DFT results

Compound & Space group & System & Method & Remark & Result \\
\hline
RbBO2 & R-3c & - & r²SCAN & - & Rb phonon band center 87 cm⁻¹; B phonon band center 898 cm⁻¹; O phonon band center 490 cm⁻¹ \\
LiYSiO$_{4}$(1 2 $\bar{1}$) surface & No. 14 & O-terminated, with O and 2 O beneath, from the bulk band edges & HSE & - & surface ionization potential (IP) 8.32 eV \\
Ti$_{4}$AuSnN$_{2}$ & No. 187 & - & r²SCAN & - & unscreened Drude plasma frequency ħω_p 3.22 eV; minimum unscreened plasma energy over polarizations 1.69 eV; lowest plasmon excitation energy 14.85 eV; solar absorptance of an opaque sample 41 %; light transmittance τ$_{v}$ of a 10 nm layer 19 %; width of the energy range where the principal components of Re ε differ in sign 0.00 eV \\
TiB$_{2}$(0001)/cubic ZnS(110) interface & - & - & r2SCAN+rVV10 & this method failed a lab check: work of separation & work of separation W$_{sep}$ 3.08 J m⁻² \\
SrF$_{2}$(110) on a CsF(100) substrate, lattice match 2 & - & - & r2SCAN+rVV10 with HSE06 band edges & - & VBM of SrF$_{2}$ relative to CsF -1.02 eV; CBM of SrF$_{2}$ relative to CsF 0.709 eV \\
Cs5Au4Cl & Immm & - & r²SCAN & - & cesium 5p occupation number per atom 6.0; DOS-weighted average of E − E$_{VBM}$ over occupied Cs 5p states -7.72 eV; gold 5d occupation number per atom 10; DOS-weighted average of E − E$_{VBM}$ over occupied Au 5d states -1.36 eV; chlorine 3p occupation number per atom 5.8; DOS-weighted average of E − E$_{VBM}$ over occupied Cl 3p states -1.95 eV \\
Sc$_{5}$Ge$_{3}$ & No. 193 & - & r²SCAN & - & ρ 4.57 g/cm3; decomposition energy ΔE$_{d}$ (compound minus competing phases) -107 meV per atom; E$_{coh}$ 4.89 eV/atom; DOS at E$_{F}$ 0.55 per eV per atom \\
CaLa2Y & R-3m & - & r²SCAN & - & d ln μ/d ln V of the magnetic moment μ 2.91; incompressibility K 23.6 GPa \\
Cr5SiB2 & I4/mcm & - & r²SCAN & - & bulk elastic modulus 165 GPa \\
Ta$_{1-x}$Nb$_{x}$ (x = 0.5) & No. 229 & configurationally random alloy & r²SCAN & - & average volume per atom 18.0 Å^3/atom \\
Zr$_{5}$AgSn$_{3}$(10$\bar{1}$0) surface & No. 193 & Sn-terminated, with Zr beneath & r²SCAN & - & azimuthally averaged tensile surface stress 2.8 N/m \\
LaRu$_{4}$Sb$_{12}$ & No. 204 & isolated Pd solute atom & r²SCAN & it replaces Ru & solution energy at the solubility limit -0.69 eV; ΔV 3.5 Å³ per solute atom \\
Ca$_{6}$Ag$_{5}$Ge & No. 65 & - & r²SCAN & - & V$_{zz}$(Ge) -3.12 ×10²¹ V/m²; electric field gradient asymmetry η at the germanium nucleus 0.31; modulus of the germanium nuclear quadrupole coupling e²Qq/h 14.8 MHz; highest pure quadrupole resonance frequency of germanium 2.45 MHz \\
TiTa$_{3}$Nb$_{4}$ & No. 123 & - & r²SCAN & - & single-crystal elastic constant C11 219 GPa; single-crystal elastic constant C12 145 GPa; single-crystal elastic constant C13 140 GPa; single-crystal elastic constant C33 233 GPa; single-crystal elastic constant C44 33.0 GPa; single-crystal elastic constant C66 47.2 GPa \\
Cd$_{3}$Zn$_{2}$S$_{2}$Te$_{3}$(11$\bar{2}$0) surface & No. 160 & 4.3 Å film & HSE & - & E$_{vac}$ − E$_{CBM}$ 3.10 eV \\
Hf$_{8}$C$_{3}$N$_{4}$ & No. 12 & - & r²SCAN & - & single-crystal elastic constant C44 168 GPa; single-crystal elastic constant C55 166 GPa; single-crystal elastic constant C66 161 GPa; single-crystal elastic constant C15 1.7 GPa; single-crystal elastic constant C25 -0.2 GPa; single-crystal elastic constant C35 1.4 GPa \\
amorphous Si59P21B15Zr5 oxide & - & - & r²SCAN & a learned potential made the glass & ε(0) 4.33 \\
MgZn$_{4}$O$_{5}$ & No. 156 & - & r²SCAN & - & Kurtz–Perry effective second-harmonic generation coefficient d$_{KP}$ 6.16 pm/V; maximum SHG coefficient d for parallel pump and harmonic polarizations 13.0 pm/V; Miller δ 0.240 pm/V \\
VO$_{2}$ & No. 15 & at 600 K & r2SCAN+U & - & median free path ℓ of the phonons that carry heat 16 nm; median velocity of the phonons responsible for heat conduction 3.5 km s⁻¹; thermal-conductivity-weighted median phonon lifetime 4.2 ps \\
Li$_{3}$Al$_{2}$CrO$_{6}$ & No. 12 & - & r2SCAN+U & - & ΔE to next VB (same spin) 0.13 eV \\
Rb2Cu2HfTe4 & C222 & - & r2SCAN+rVV10 & - & first-neighbor distance r(Cu–Te) 2.65 Å; first-neighbor distance r(Hf–Te) 2.71 Å; first-neighbor distance r(Rb–Te) 3.73 Å \\
Al2RuVO6 & P1 & - & r2SCAN+U & - & average volume per atom 9.3 Å^3/atom \\
Na$_{2}$MgNpSe$_{4}$ & No. 10 & - & r2SCAN shifted to the HSE06 gap & - & computed onset–gap separation (E$_{onset}$ − E$_{gap}$) 0.19 eV; absorption threshold for vertical transitions at α = 10 μm⁻¹ 2.78 eV; 589 nm absorption coefficient due to k-conserving transitions 0.018 per μm; limiting efficiency of a 0.5-micrometre-thick solar cell based on the direct absorption spectrum 16.1 % \\
Mn$_{2}$CoSn$_{3}$ & No. 65 & - & r²SCAN & without LO-TO splitting & maximum zone-center phonon frequency (no LO-TO splitting) 268 cm⁻¹ \\